Simulation summary

crystal & space group & case & method & remark & result & experimental value \\
\hline
Y5Ge2Sb & I4/mcm & - & r2SCAN & - & PDOS(E$_{F}$) of yttrium 4d orbitals per eV per atom of Y 0.87; PDOS(E$_{F}$) of germanium 4s orbitals per eV per atom of Ge 0.010; PDOS(E$_{F}$) of germanium 4p orbitals per eV per atom of Ge 0.19; PDOS(E$_{F}$) of antimony 5s orbitals per eV per atom of Sb 0.007; PDOS(E$_{F}$) of antimony 5p orbitals per eV per atom of Sb 0.061 & - \\
CrCsSb$_{2}$S$_{7}$ & C2, #5 & spin-parallel state & PBEsol & - & length of lattice vector a 9.351 Å; unit-cell edge length b 10.16 Å; unit cell dimension c 6.888 Å; calculated density 3.348 g/cm³; mean nearest-neighbor separation 2.467 Å & - \\
CaMg3(CO3)4 & R32 & interstitial O, in the growth that favours it most & r2SCAN with HSE06 band edges & further charges may be stable & ΔE$_{f}$(q = 0) with the Fermi energy at the VBM 3.60 eV; ΔE$_{f}$(q = -1) with the Fermi energy at the VBM 5.96 eV; ΔE$_{f}$(q = -2) with the Fermi energy at the VBM 9.21 eV & - \\
Sn$_{3}$Pt$_{4}$NiSr$_{2}$ & P$\bar{4}$m2, #115 & - & r2SCAN & - & intraband plasma frequency 3.51 eV; RMS Fermi velocity 4.61 ×10⁵ m/s; ρ$_{0λ}$ product 19.7 ×10⁻¹⁶ Ω m²; minimum plasma frequency 1.89 eV; largest principal plasma frequency 4.08 eV; figure of merit ρλ along the optimal transport axis 14.7 ×10⁻¹⁶ Ω m² & - \\
La2WO6 & Pmn21 & - & r2SCAN & - & W–O nearest-neighbor distance 1.77 Å; La–O nearest-neighbor distance 2.35 Å & - \\
Ga$_{4}$Zn$_{3}$N$_{6}$ & P2$_{1}$/c, #14 & temperature: 300 & Boltzmann equation in PET-MAD, on a structure that the potential relaxed and DFT didn't & - & direction-averaged lattice thermal conductivity at 300 K from the phonon BTE with a machine-learning interatomic potential 23.66 W/(m·K); lattice contribution to the thermal conductivity at 300 K, maximum over all directions (Boltzmann transport, machine-learnt potential) 39.31 W/(m·K); phonon thermal conductivity κ$_{ph}$ in the direction where it is lowest, from the Boltzmann equation with an ML potential at 300 K 8.72 W/(m·K); ratio of largest to smallest principal lattice thermal conductivity at 300 K from the phonon Boltzmann equation with a machine-learnt potential 4.51; κ$_{L}$,avg (300 K, isotopically pure, BTE, MLIP) 27.63 W/(m·K); average fractional linewidth Γ/ω at T = 300 K from the phonon BTE with an ML potential 0.49 % & - \\
montroydite (mercuric oxide) & Pnma, #62 & -1.6% uniaxial strain parallel to [010] & DD-r2SCANH & - & threshold energy for strong absorption (10 per micrometer) 3.628 eV; R(589 nm) 17.37 %; RI at 589 nm 2.429; k (589 nm) 0.000; RI at 193 nm 2.226; k (193 nm) 1.309 & unstrained HgO (montroydite, Pnma): refractive index 2.5 (at 589 nm) \\
GeVO$_{4}$ & I$\bar{4}$, #82 & - & r2SCAN+U & - & shear modulus G 12.1 GPa; elastic modulus 29.8 GPa; transverse contraction ratio 0.24; calculated density 2.91 g/cm³; B 16.6 GPa; universal elastic anisotropy index 1.2 & - \\
TaNaOCl$_{4}$ & C2, #5 & ε$_{biax}$ = -0.8% in the (100) plane & rVV10 & - & lowest zone-center optical phonon frequency (negative if imaginary) 29.43 1/cm & - \\
CuGaTeSe & Cc & Fe on Cu's site & HSE06 & - & (+/0) CTL above the VBM 0.81 eV; (+/0) CTL below the CBM 0.55 eV & - \\
C6H6ClN3 & P21/c & - & r2SCAN+rVV10 & - & E above hull 217 meV/atom; energy of cohesion 4.87 eV per atom; calculated density 1.54 g/cm³ & - \\
CaSnO$_{3}$/KNb$_{x}$Sb$_{1-x}$O$_{3}$ (x = 0.5) interface, (001) orientation, at the in-plane lattice constant of KSbO$_{3}$ & - & - & a dielectric-dependent hybrid + SOC & - & valence band offset (CaSnO$_{3}$ relative to KNb$_{0.5}$Sb$_{0.5}$O$_{3}$) -0.300 eV; theoretical bandgap of CaSnO$_{3}$ 4.942 eV; theoretical bandgap of KNb$_{0.5}$Sb$_{0.5}$O$_{3}$ 4.620 eV & - \\
Sb$_{4}$O$_{5}$Cl$_{2}$ & P2$_{1}$/c, #14 & - & r2SCAN+rVV10 & - & E above hull 0.0 meV/atom; energy of cohesion 3.95 eV per atom; calculated density 4.98 g/cm³; E$_{form}$ (SOC) -1.391 eV per atom & density 5.01 g/cm³, formation enthalpy -350 kcal/mol \\
Ti8ON3 & Immm & - & r2SCAN & - & total magnetic moment per atom 0.00 μB/atom & - \\
(11$\bar{2}$0)-oriented HfLa$_{2}$MgO$_{6}$ surface & R$\bar{3}$, #148 & 11.4 Å slab & r2SCAN & - & surface ionization energy 6.05 eV & - \\
BiMoN3 & Pmc21 & - & r2SCAN & - & lowest zone-center optical phonon frequency (negative if imaginary) 39.91 1/cm & - \\
Ga$_{2}$RbCsAs$_{2}$O$_{7}$ & Imm2, #44 & - & r2SCAN & - & As–O nearest-neighbor distance 1.77 Å; Ga–O nearest-neighbor distance 1.80 Å; Cs–O nearest-neighbor distance 2.91 Å; Rb–O nearest-neighbor distance 3.14 Å & - \\
(001)-oriented RhNb surface & P2/m, #10 & 4.5 Å slab & HSE03 & - & D(E) averaged from about 0.2 eV below to about 0.2 eV above E$_{F}$ 1.065 states/eV per atom & - \\
(100)-oriented TaDyCa$_{2}$O$_{6}$ surface & P2$_{1}$/c, #14 & - & r2SCAN & 4f levels left out & surface ionization energy 5.80 eV & - \\
CdHgS$_{2}$ & Pna2$_{1}$, #33 & - & r2SCAN + SOC & The undoped crystal's own electrons and holes change the coefficient by 10 μV/K or more up to 10¹⁹ per cm³ at 900 K, and the second set's often at heavier doping and lower temperature too. Those values hang on the gap, and on giving electrons and holes the same relaxation time. r2SCAN usually makes a gap too narrow. HSE06 gives these bands a gap of 1.33 eV & intrinsic Seebeck coefficient at 600 K -487 μV K⁻¹; intrinsic Seebeck coefficient at 900 K -315 μV K⁻¹ & - \\
GaAlPd$_{2}$ & P4/mmm, #123 & - & r2SCAN & - & calculated density 8.972 g/cm³; mean nearest-neighbor separation 2.650 Å; avg. distance from Al to its 8 NNs 2.650 Å; avg. distance from Ga to its 8 NNs 2.650 Å & - \\
Nb3Ru on amorphous HfO2 & - & - & r2SCAN & a learned potential made the glass & metal work function after separation from the dielectric 3.870 eV; unrelaxed W$_{ad}$ 3.202 J/m² & - \\
Y8CAs3S3 & R-3m & - & r2SCAN & - & PDOS(E$_{F}$) of yttrium 4d orbitals per eV per atom of Y 0.62; PDOS(E$_{F}$) of carbon 2p orbitals per eV per atom of C 0.038; PDOS(E$_{F}$) of arsenic 4s orbitals per eV per atom of As 0.003; PDOS(E$_{F}$) of arsenic 4p orbitals per eV per atom of As 0.093; PDOS(E$_{F}$) of sulfur 3p orbitals per eV per atom of S 0.060 & - \\
Pb$_{3}$SnIn$_{2}$Fe$_{6}$ & Imm2, #44 & - & LDA & not the ground state & total magnetic moment per atom 1.07 μB/atom & - \\
CrXeF$_{6}$ & P2$_{1}$/c, #14 & - & r2SCAN+U+rVV10 & - & theoretical minimum direct band gap 1.59 eV & - \\
NiSrF$_{5}$ & C2/c, #15 & - & r2SCAN+U & - & total magnetic moment per atom 0.00 μB/atom & - \\
AmO2F2 & R-3m & - & r2SCAN+rVV10 & - & in-plane (ab) electron effective mass 7.5 m_e & - \\
ScCsTe$_{2}$ & R$\bar{3}$m, #166 & - & PBEsol & - & CBM effective mass 0.51 m_e & - \\
Sr3InRhO6 & R-3c & - & r2SCAN & - & vibrational free energy at 50 K 54 meV/atom; vibrational free energy at 100 K 52 meV/atom; vibrational free energy at 200 K 41 meV/atom; vibrational free energy at 298 K 22 meV/atom; vibrational free energy at 600 K -77 meV/atom; vibrational free energy at 1000 K -264 meV/atom & - \\
AlAgZr$_{2}$ & P4/mmm, #123 & - & HISS & - & D(E) averaged from about 0.2 eV below to about 0.2 eV above E$_{F}$ 0.731 states/eV per atom; average band velocity magnitude at E$_{F}$ 3.921 10⁵ m/s & - \\
Mg$_{3}$ZnS$_{3}$Se & R3m, #160 & - & HSE06 & - & theoretical lowest direct band-gap energy E$_{dir}$ 3.331 eV & - \\
Pu$_{2}$Sr$_{3}$BaN$_{6}$ & C2/m, #12 & - & r2SCAN & - & magnitude of the Pu spin magnetic moment with spin-orbit coupling 2.65 μB & - \\